r2SCAN gives BaNi2Sn2 [C2/m] a cell volume (Z = 2) of 233.3 Å³ and a volume per atom of 23.33 Å³.

r2SCAN gives Li2SrGeS4 [I-42m] a cell volume of 336.8 Å³ and a number of atoms in the cell of 16.

PBEsol gives Y2ZrSb3 [I4/mmm] a cell volume of 322.4 Å³, a number of formula units Z of 2 and a volume per atom of 26.87 Å³.

WC predicts that Li3NbSe3Te [R3m] has a cell volume (hexagonal axes, Z = 3) of 761.6 Å³ and a volume per atom of 31.74 Å³.

r2SCAN gives BaPd2Ge [Pnma] a cell volume (16 atoms) of 346.6 Å³.

r2SCAN gives AgCd2InS4 [I-42m] a cell volume of 400.4 Å³ and a number of formula units Z of 2.

MACE-MPA-0 (machine-learned potential) gives TiO2 [Pnma] (remark: doubtful) a cell volume (Z = 4) of 207.3 Å³.

LDA gives ZrAu [P4/nmm] a cell volume (Z = 2) of 75.69 Å³.

vdW-DF3-opt1 gives H5NF2 [Imm2] a cell volume of 134.5 Å³, a number of formula units Z of 2 and a volume per atom of 8.406 Å³.

EAM (force field) predicts that B19 TiPt [Pmma] has a cell volume of 64.88 Å³, a number of atoms in the cell of 4 and a volume per atom of 16.22 Å³.

r2SCAN gives ordered In0.25Ga0.5Al0.25As [P3m1] a cell volume (8 atoms) of 193.3 Å³.

EAM (force field) predicts that Al3Pt2 [P-3m1] has a cell volume (Z = 1) of 82.01 Å³.

PBE gives In [Fm-3m] a cell volume (4 atoms) of 109.8 Å³.

LDA predicts that K2CdGeSe4 [I-4] has a cell volume (Z = 2) of 455.5 Å³.

MACE-MPA-0 (machine-learned potential) predicts that KFeF3 [Pm-3m] (remark: not the ground state) has a cell volume of 74.82 Å³, a number of formula units Z of 1 and a volume per atom of 14.96 Å³.

LDA gives Ga3AlN2As2 [Cmm2] a cell volume of 253.1 Å³ and a number of formula units Z of 2.

r2SCAN gives In3Te [Imm2] a cell volume of 237.5 Å³ and a number of formula units Z of 2.

r2SCAN gives Nb9C6Sb2 [P-31m] a cell volume (17 atoms) of 251.6 Å³.

PET-OMAD-S (machine-learned potential) gives Mo [Im-3m] a cell volume (2 atoms) of 30.66 Å³.

r2SCAN+rVV10 gives lithium aluminum telluride [I-42d] a cell volume (16 atoms) of 476.2 Å³.

r2SCAN gives La2Al7 [P-3m1] a cell volume of 190.7 Å³, a number of atoms in the cell of 9 and a volume per atom of 21.19 Å³.

PBEsol gives ordered In0.5Ga0.25Al0.25N [Cm] a cell volume of 212.3 Å³, a number of atoms in the cell of 16 and a volume per atom of 13.27 Å³.

PBEsol gives cadmium selenide [Fm-3m] a cell volume of 179.0 Å³ and a number of atoms in the cell of 8.

HSE06 predicts that NaBa2SrCaB3N6 [C2/m] has a cell volume (Z = 2) of 452.2 Å³ and a volume per atom of 16.15 Å³.

r2SCAN gives titanium oxydifluoride [P3_121] a cell volume (Z = 3) of 165.8 Å³.

r2SCAN+rVV10 gives CuHgZnAlS4 [I-4] a cell volume of 321.6 Å³ and a number of atoms in the cell of 16.

PBE+U predicts that Pb2MnMoO6 [C2/m] has a cell volume (Z = 2) of 271.4 Å³.

PET-OMAD-S+D3(BJ) (machine-learned potential) predicts that BaSrCa4P2As2 [I4mm] has a cell volume of 655.9 Å³ and a number of atoms in the cell of 20.

r2SCAN+U gives Li3V5O8 [P2] a cell volume (Z = 1) of 146.7 Å³.

PET-OMat-S (machine-learned potential) predicts that ZnZr3 [Pmm2] has a cell volume of 84.39 Å³ and a number of formula units Z of 1.

PBEsol gives InAlO3 [R3c] a cell volume (hexagonal axes) of 306.1 Å³, a number of atoms in the cell of 30 and a volume per atom of 10.20 Å³.

PBEsol gives Ti7In4 [R-3m] a cell volume (hexagonal axes, Z = 3) of 613.6 Å³.